monoclinic Na3SbF6 (P2_1/c) was studied in r²SCAN, where its EFG tensor eigenvalue Vzz for Sb equals 2.40 ×10²¹ V/m², its asymmetry parameter η of the Sb EFG tensor equals 0.95, its Sb quadrupolar coupling magnitude equals 31.4 MHz and its position of the highest-frequency peak in the antimony NQR spectrum equals 8.38 MHz.
MgVAs2O7 (P21/c) was studied in r²SCAN+U, where its EFG tensor eigenvalue Vzz for Mg equals 1.42 ×10²¹ V/m², its asymmetry parameter η of the Mg EFG tensor equals 0.99, its Mg quadrupolar coupling magnitude equals 6.85 MHz, its position of the highest-frequency peak in the magnesium NQR spectrum equals 1.82 MHz, its EFG tensor eigenvalue Vzz for V equals 2.87 ×10²¹ V/m² and its asymmetry parameter η of the V EFG tensor equals 0.89.
Within r²SCAN+rVV10, monoclinic TiSeS (P2_1/m) is found to have an EFG tensor eigenvalue Vzz for Ti of -1.92 ×10²¹ V/m², an asymmetry parameter η of the Ti EFG tensor of 0.09, a Ti quadrupolar coupling magnitude of 11.5 MHz, a position of the highest-frequency peak in the titanium NQR spectrum of 2.46 MHz, an EFG tensor eigenvalue Vzz for Se of 4.00 ×10²¹ V/m² and an asymmetry parameter η of the Se EFG tensor of 1.
orthorhombic Cs2MoIO4F5 (Cmc2_1) was studied in r²SCAN, where its EFG tensor eigenvalue Vzz for Cs equals 5.65 ×10²¹ V/m², its asymmetry parameter η of the Cs EFG tensor equals 0.58, its Cs quadrupolar coupling magnitude equals 0.469 MHz, its position of the highest-frequency peak in the cesium NQR spectrum equals 0.097 MHz, its EFG tensor eigenvalue Vzz for Mo equals 19.2 ×10²¹ V/m² and its asymmetry parameter η of the Mo EFG tensor equals 0.53.
Sr2MnS2F2 (P-4m2) was studied in r²SCAN, where its EFG tensor eigenvalue Vzz for Sr equals -1.10 ×10²¹ V/m², its asymmetry parameter η of the Sr EFG tensor equals 0.15, its Sr quadrupolar coupling magnitude equals 8.11 MHz, its position of the highest-frequency peak in the strontium NQR spectrum equals 1.35 MHz, its EFG tensor eigenvalue Vzz for Mn equals 0.103 ×10²¹ V/m² and its asymmetry parameter η of the Mn EFG tensor equals 0.00.
Within r²SCAN+U, CoRuF6 (R-3) is found to have an EFG tensor eigenvalue Vzz for Co of 9.02 ×10²¹ V/m², an asymmetry parameter η of the Co EFG tensor of 0.23, a Co quadrupolar coupling magnitude of 91.6 MHz, a position of the highest-frequency peak in the cobalt NQR spectrum of 19.5 MHz, an EFG tensor eigenvalue Vzz for Ru of 24.1 ×10²¹ V/m² and an asymmetry parameter η of the Ru EFG tensor of 0.06.
hexagonal ZrRhSn (P-62m) was studied in r²SCAN, where its EFG tensor eigenvalue Vzz for Zr equals -2.95 ×10²¹ V/m², its asymmetry parameter η of the Zr EFG tensor equals 0.86, its Zr quadrupolar coupling magnitude equals 12.6 MHz, its position of the highest-frequency peak in the zirconium NQR spectrum equals 3.40 MHz, its EFG tensor eigenvalue Vzz for Sn equals -4.87 ×10²¹ V/m² and its asymmetry parameter η of the Sn EFG tensor equals 0.36.
Within r²SCAN, tetragonal TiTaPd2 (P4/mmm) is found to have an EFG tensor eigenvalue Vzz for Ti of 0.31 ×10²¹ V/m², an asymmetry parameter η of the Ti EFG tensor of 0.00, a Ti quadrupolar coupling magnitude of 1.87 MHz, a position of the highest-frequency peak in the titanium NQR spectrum of 0.402 MHz, an EFG tensor eigenvalue Vzz for Ta of 1.65 ×10²¹ V/m² and an asymmetry parameter η of the Ta EFG tensor of 0.00.
Within r²SCAN+rVV10, monoclinic BaAg2SiTe2Se2 (C2) is found to have an EFG tensor eigenvalue Vzz for Ag of -11.7 ×10²¹ V/m², an asymmetry parameter η of the Ag EFG tensor of 0.46, an EFG tensor eigenvalue Vzz for Ba of -3.38 ×10²¹ V/m², an asymmetry parameter η of the Ba EFG tensor of 0.06, a Ba quadrupolar coupling magnitude of 19.3 MHz and a position of the highest-frequency peak in the barium NQR spectrum of 9.64 MHz.
tetragonal VAu4 (I4/m) was studied in r²SCAN, where its EFG tensor eigenvalue Vzz for V equals 0.95 ×10²¹ V/m², its asymmetry parameter η of the V EFG tensor equals 0.42, its V quadrupolar coupling magnitude equals 1.20 MHz and its position of the highest-frequency peak in the vanadium NQR spectrum equals 0.252 MHz.
Within r²SCAN, orthorhombic Pu2Au3Al4Si2 (Cmmm) is found to have an EFG tensor eigenvalue Vzz for Si of 2.77 ×10²¹ V/m².
triclinic Rb2Al2O(PO4)2 (P-1) was studied in r²SCAN, where its EFG tensor eigenvalue Vzz for Rb equals 4.09 ×10²¹ V/m², its asymmetry parameter η of the Rb EFG tensor equals 0.86, its Rb quadrupolar coupling magnitude equals 13.2 MHz, its position of the highest-frequency peak in the rubidium NQR spectrum equals 7.37 MHz, its EFG tensor eigenvalue Vzz for Al equals -2.43 ×10²¹ V/m² and its asymmetry parameter η of the Al EFG tensor equals 0.03.
Within r²SCAN, TlSrInF6 (Imma) is found to have an EFG tensor eigenvalue Vzz for In of 15.6 ×10²¹ V/m², an asymmetry parameter η of the In EFG tensor of 0.02, an In quadrupolar coupling magnitude of 292 MHz and a position of the highest-frequency peak in the indium NQR spectrum of 48.6 MHz.
Within r²SCAN+rVV10, monoclinic Ni3PdTe8 (C2/m) is found to have an EFG tensor eigenvalue Vzz for Pd of 1.85 ×10²¹ V/m², an asymmetry parameter η of the Pd EFG tensor of 0.05, a Pd quadrupolar coupling magnitude of 29.5 MHz and a position of the highest-frequency peak in the palladium NQR spectrum of 8.83 MHz.
Within r²SCAN, cubic Rb4CaU3O12 (Im-3m) is found to have an EFG tensor eigenvalue Vzz for Rb of 1.62 ×10²¹ V/m², an asymmetry parameter η of the Rb EFG tensor of 0.00, a Rb quadrupolar coupling magnitude of 5.24 MHz, a position of the highest-frequency peak in the rubidium NQR spectrum of 2.62 MHz, an EFG tensor eigenvalue Vzz for Ca of 0.00 ×10²¹ V/m² and an EFG tensor eigenvalue Vzz for U of 31.0 ×10²¹ V/m².
monoclinic Sr3MgGe2O8 (C2/c) was studied in r²SCAN, where its EFG tensor eigenvalue Vzz for Mg equals 1.11 ×10²¹ V/m², its asymmetry parameter η of the Mg EFG tensor equals 0.49, its Mg quadrupolar coupling magnitude equals 5.33 MHz, its position of the highest-frequency peak in the magnesium NQR spectrum equals 1.53 MHz, its EFG tensor eigenvalue Vzz for Ge equals -6.52 ×10²¹ V/m² and its asymmetry parameter η of the Ge EFG tensor equals 0.70.
MgGa2S4 (I-4) was studied in r²SCAN, where its EFG tensor eigenvalue Vzz for Mg equals 0.72 ×10²¹ V/m², its asymmetry parameter η of the Mg EFG tensor equals 0.00, its Mg quadrupolar coupling magnitude equals 3.48 MHz, its position of the highest-frequency peak in the magnesium NQR spectrum equals 1.04 MHz, its EFG tensor eigenvalue Vzz for S equals -10.0 ×10²¹ V/m² and its asymmetry parameter η of the S EFG tensor equals 0.81.
tetragonal Cu2AuGeS4 (I-42m) was studied in r²SCAN, where its EFG tensor eigenvalue Vzz for Cu equals -0.80 ×10²¹ V/m², its asymmetry parameter η of the Cu EFG tensor equals 0.00, its Cu quadrupolar coupling magnitude equals 4.28 MHz, its position of the highest-frequency peak in the copper NQR spectrum equals 2.14 MHz, its EFG tensor eigenvalue Vzz for Ge equals -1.15 ×10²¹ V/m² and its asymmetry parameter η of the Ge EFG tensor equals 0.00.
Within r²SCAN+rVV10, orthorhombic RbLiNp2Se4 (Cmcm) is found to have an EFG tensor eigenvalue Vzz for Rb of 1.42 ×10²¹ V/m², an asymmetry parameter η of the Rb EFG tensor of 0.83, a Rb quadrupolar coupling magnitude of 4.57 MHz, a position of the highest-frequency peak in the rubidium NQR spectrum of 2.54 MHz, an EFG tensor eigenvalue Vzz for Li of -0.058 ×10²¹ V/m² and an asymmetry parameter η of the Li EFG tensor of 0.26.
monoclinic SrCa3Co (P2_1/m) was studied in r²SCAN, where its EFG tensor eigenvalue Vzz for Sr equals 1.68 ×10²¹ V/m², its asymmetry parameter η of the Sr EFG tensor equals 0.52, its Sr quadrupolar coupling magnitude equals 12.4 MHz, its position of the highest-frequency peak in the strontium NQR spectrum equals 2.02 MHz, its EFG tensor eigenvalue Vzz for Co equals -2.64 ×10²¹ V/m² and its asymmetry parameter η of the Co EFG tensor equals 0.70.
Ca2TeI2 (R-3m) was studied in r²SCAN+rVV10, where its EFG tensor eigenvalue Vzz for Ca equals 0.082 ×10²¹ V/m², its asymmetry parameter η of the Ca EFG tensor equals 0.00, its Ca quadrupolar coupling magnitude equals 0.080 MHz, its position of the highest-frequency peak in the calcium NQR spectrum equals 0.017 MHz, its EFG tensor eigenvalue Vzz for Te equals -0.42 ×10²¹ V/m² and its asymmetry parameter η of the Te EFG tensor equals 0.00.
Within r²SCAN, orthorhombic CaAgAuGa2 (Imm2) is found to have an EFG tensor eigenvalue Vzz for Ca of 1.46 ×10²¹ V/m², an asymmetry parameter η of the Ca EFG tensor of 0.58, a Ca quadrupolar coupling magnitude of 1.44 MHz and a position of the highest-frequency peak in the calcium NQR spectrum of 0.298 MHz.
K2LiLaBr6 (P21/c) was studied in r²SCAN+rVV10, where its EFG tensor eigenvalue Vzz for K equals -0.73 ×10²¹ V/m², its asymmetry parameter η of the K EFG tensor equals 0.32, its K quadrupolar coupling magnitude equals 1.06 MHz, its position of the highest-frequency peak in the potassium NQR spectrum equals 0.541 MHz, its EFG tensor eigenvalue Vzz for Li equals -0.017 ×10²¹ V/m² and its asymmetry parameter η of the Li EFG tensor equals 0.99.
Within r²SCAN, monoclinic Zr2Ti4C3S3 (C2/c) is found to have an EFG tensor eigenvalue Vzz for Zr of -1.24 ×10²¹ V/m², an asymmetry parameter η of the Zr EFG tensor of 0.36, a Zr quadrupolar coupling magnitude of 5.26 MHz and a position of the highest-frequency peak in the zirconium NQR spectrum of 1.54 MHz.